## AgAlSe2 (#115)
PBEsol results
lowest zone-centre optic mode frequency (negative when imaginary): 45.80 cm-1
average linear CTE at 300 K: 2.494 ×10⁻⁶ K⁻¹
average Grüneisen parameter at 300 K: 0.290
Cp at 300 K: 92.88 J/(mol K)
S(298.15 K): 152.88 J/(mol K)

## AgBa2Rh (#11)
r2SCAN results
energy above hull (E_hull): 23 meV atom⁻¹
cohesive energy (E_coh): 3.32 eV/atom
DOS at the Fermi level: 0.19 per eV per atom
Sommerfeld parameter γ from the bare DOS at EF: 1.84 mJ/(mol K²)
volumetric mass density: 6.40 g/cm³

## Ca3Mo2O7 (#9)
r2SCAN+U results
CV,m at 50 K: 28 J/(mol K)
CV,m at 100 K: 95 J/(mol K)
CV,m at 200 K: 192 J/(mol K)
CV,m at 298 K: 238 J/(mol K)
CV,m at 600 K: 281 J/(mol K)
CV,m at 1000 K: 293 J/(mol K)

## Ni (#166)
PBEsol+DMFT results
linear specific heat coefficient γ: 23.52 mJ/(mol K²)
expt.: Ni (Fm-3m): Sommerfeld coefficient = 7.02 mJ/(mol K²) (low-temperature specific heat)

## C3VZr2 (#71), in the Zr2TiC3 lattice
PBEsol+DMFT results
linear specific heat coefficient γ: 6.540 mJ/(mol K²)

## Cr2NbW (#225)
PBEsol results
lowest zone-centre optic mode frequency (negative when imaginary): 205.8 cm-1
average linear CTE at 300 K: 5.488 ×10⁻⁶ K⁻¹
average Grüneisen parameter at 300 K: 1.564
Cp at 300 K: 93.00 J/(mol K)
S(298.15 K): 106.80 J/(mol K)

## AgAlMg2Te4 (#121)
r2SCAN+rVV10 results
CV,m at 50 K: 83.2 J/(mol K)
CV,m at 100 K: 133.6 J/(mol K)
CV,m at 200 K: 175.2 J/(mol K)
CV,m at 298 K: 188.0 J/(mol K)
CV,m at 600 K: 196.8 J/(mol K)
CV,m at 1000 K: 198.4 J/(mol K)

## AgAl2Mg8 (#71)
r2SCAN results
energy above hull (E_hull): 44 meV atom⁻¹
cohesive energy (E_coh): 2.17 eV/atom
DOS at the Fermi level: 0.32 per eV per atom
Sommerfeld parameter γ from the bare DOS at EF: 8.2 mJ/(mol K²)
volumetric mass density: 2.59 g/cm³

## Ba7O21Ta4Ti2 (#166)
r2SCAN results
CV,m at 50 K: 143 J/(mol K)
CV,m at 100 K: 337 J/(mol K)
CV,m at 200 K: 568 J/(mol K)
CV,m at 298 K: 680 J/(mol K)
CV,m at 600 K: 796 J/(mol K)
CV,m at 1000 K: 830 J/(mol K)

## AlBr6Ir (#5)
r2SCAN+rVV10 results
CV,m at 50 K: 68.0 J/(mol K)
CV,m at 100 K: 132.0 J/(mol K)
CV,m at 200 K: 176.0 J/(mol K)
CV,m at 298 K: 188.0 J/(mol K)
CV,m at 600 K: 196.8 J/(mol K)
CV,m at 1000 K: 198.4 J/(mol K)

## amorphous Sb27Ge5S50Se18
r2SCAN+rVV10 results
remark: a learned potential made the glass
vibrational entropy at 300 K: 4.49 k_B per atom
vibrational zero-point energy: 32.3 meV atom⁻¹

## CoIn3Ni4 (#123)
PBEsol+DMFT results
remark: doubtful: the result may have an error that comes from the set-up or the analysis
linear specific heat coefficient γ: 27.904 mJ/(mol K²)